## LaZr2Ir2 in I4/mmm, at 3 GPa
PET-MAD-S 1.6 (machine-learned potential) results
volume per atom: 22 Å3/atom

## tetragonal HfPdAu in P4/nmm, No. 129
r²SCAN results
volume per atom: 18 Å3/atom

## Rb2Sc2USe6 in C2/m
r²SCAN+rVV10 results
energy separation to the next valence band of the same spin: 0.00 eV

## tetragonal Ba2Zr6PCl17 in I4/m, No. 87
r²SCAN+rVV10 results
m_e* (DOS): 9.8 m₀
N_c at 300 K: 7.6e+20 cm⁻³
energy offset of the next same-spin conduction band: 0.04 eV
effective mass of a hole (m*_h): 11 m₀
hole density-of-states effective mass: 11 m₀
300 K effective density of valence-band states N_V: 9.4e+20 cm⁻³

## Cmcm ZrSi2(010) on Pmc21 AlGaN2(010) [wurtzite (10-10)], fit 2
r²SCAN+rVV10 results
shortest film–substrate distance: 1.84 Å

## SrPb2(BO3)2 in P-3
HSE06 results
computed band-gap energy: 4.3 eV

## SrSc2S4 in Pnma, electrons
HSE06+SOC results
maximum PF/τ at 900 K with a Seebeck coefficient of at least 100 μV/K in magnitude: 19 ×10¹⁰ W/(m K² s)

## orthorhombic TaVPt2 in Cmmm, No. 65
r²SCAN results
remark: The state that began with all its spins parallel has lost its moments, and lies 92 meV per spin above this order in r2SCAN, which is far less than parallel spins do in the model. So its spins don't follow the model, and none of these values can be relied on
mean-field transition temperature T_MF: 767 K
Curie–Weiss temperature: -671 K
spin wave (SW) bandwidth W_SW: 283 meV

## orthorhombic BaNi5As2 in Immm, No. 71
r²SCAN results
distance between the nearest nickel and arsenic atoms: 2.27 Å
distance between the nearest barium and arsenic atoms: 3.20 Å

## cubic BaSrCaFeSe6 in F-43m, No. 216
PBEsol results
density of states N(E) averaged over approximately E_F ± 0.2 eV: 0.789 states/eV per atom
spin polarization P close to the Fermi level: -42.17 %
highest spin moment of any atom: 1.872 Bohr magnetons

## AuRu2O3F6 in Cm, O 1s core level
HSE06 results
binding energy E_B (E_VBM = 0): 527.14 eV

## monoclinic LiCaPuO5 in C2/c, No. 15
r²SCAN results
computed smallest direct gap: 1.77 eV
computed band-gap energy (incl. SOC): 1.34 eV